Calculations on a neutral Pd antisite on the S site (PdS) (site 3 of 3) in Ta<sub>2</sub>PdS<sub>6</sub> (tantalum palladium sulfide) (C2/m) (27-atom host supercell, chemical potentials taken from the elemental phases) with rev-vdW-DF2 yield a defect formation energy of 1.85 eV. With PET-OMat-S+D3(BJ) (machine-learned potential), we obtain for a neutral O vacancy (VO) in zirconium oxide (Pbcn) (24-atom simulation cell, Zr-rich chemical potentials) a defect formation energy of 1.35 eV. Calculations on a neutral Ga vacancy (VGa) (site 2 of 4) in Ga<sub>4</sub>Al<sub>4</sub>As<sub>3</sub>Sb<sub>5</sub> (P1) (32-atom host supercell, chemical potentials taken from the elemental phases) with PW91 (remark: doubtful: it includes the strain energy of another functional's geometry) yield a defect formation energy of 2.40 eV. Calculations on a neutral Sr vacancy (VSr) in SrCd<sub>2</sub>PSb (P3m1) (30-atom host supercell, chemical potentials taken from the elemental phases) with PET-OMat-S (machine-learned potential) yield a defect formation energy of 3.37 eV. Calculations on a neutral O vacancy (VO) (10-fold site) in Hf<sub>3</sub>ZrO<sub>8</sub> (hafnium zirconium oxide) (I-42m) (24-atom host supercell, chemical potentials taken from the elemental phases) with DFT-r2SCAN (remark: doubtful: it includes the strain energy of another functional's geometry) yield a defect formation energy of 6.50 eV. With MACE-MPA-0 (machine-learned potential), we obtain for a neutral Ga interstitial (Ga<sub>i</sub>) in GaAlN<sub>2</sub> (gallium aluminum nitride) (P3m1) (36-atom host supercell, chemical potentials taken from the elemental phases) a defect formation energy of 7.02 eV. Calculations on a neutral Si antisite on the Sn site (SiSn) (site 2 of 2) in GeSn<sub>3</sub>Si<sub>2</sub>N<sub>8</sub> (C2) (28-atom host supercell, chemical potentials taken from the elemental phases) with SevenNet-0+D3(BJ) (machine-learned potential) yield a defect formation energy of -3.12 eV. With rev-vdW-DF2, we obtain for neutral H in an interstitial position (H<sub>i</sub>) in WMoO<sub>6</sub> (tungsten molybdenum oxide) (Amm2) (32-atom host supercell, chemical potentials taken from the elemental phases) a defect formation energy of 0.43 eV. Calculations on a neutral O vacancy (VO) in niobium(II) oxide (Pm-3m) (24-atom simulation cell, O-rich chemical potentials) with MACE-MPA-0 (machine-learned potential) yield a defect formation energy of 5.85 eV. With DFT-PBE, we obtain for a neutral Te vacancy (VTe) (site 1 of 6) in a sheet of Bi<sub>3</sub>SbTe<sub>6</sub> (20-atom host supercell, chemical potentials taken from the elemental phases) a defect formation energy of 1.32 eV. With DFT-r2SCAN, we obtain for a neutral Mg antisite on the Zn site (MgZn) in MgZnO<sub>2</sub> (magnesium zinc oxide) (R3m) (28-atom host supercell, chemical potentials taken from the elemental phases) a defect formation energy of -2.39 eV. Calculations on a neutral Hg vacancy (VHg) (site 5 of 6) in Hg<sub>6</sub>S<sub>3</sub>Se<sub>2</sub>Te (P3m1) (36-atom host supercell, chemical potentials taken from the elemental phases) with DFT-PBE yield a defect formation energy of 2.06 eV. With DFT (LDA), we obtain for a neutral P antisite on the Hg site (PHg) in HgP<sub>4</sub> (mercury phosphide) (P2<sub>1</sub>/c) (40-atom simulation cell, P-rich chemical potentials) (remark: doubtful: it includes the strain energy of another functional's geometry) a defect formation energy of 1.78 eV. With DFT (LDA), we obtain for a neutral Si-on-Sn antisite (site 2 of 2) in Sn2GeSiO8 (Cmm2) (24-atom cell, from the pure elements) (remark: doubtful: it includes the strain energy of another functional's geometry) a defect formation energy of -1.09 eV. Calculations on a neutral B interstitial (B<sub>i</sub>) in tantalum monoboride (Cmcm) (28-atom simulation cell, Ta-rich chemical potentials) with DFT-PBEsol yield a defect formation energy of 5.79 eV. With MACE-MPA-0 (machine-learned potential), we obtain for a neutral Hg vacancy (VHg) in HgBa<sub>2</sub>CuO<sub>4</sub> (mercury barium copper oxide) (P4/mmm) (32-atom host supercell, chemical potentials taken from the elemental phases) a defect formation energy of 1.28 eV.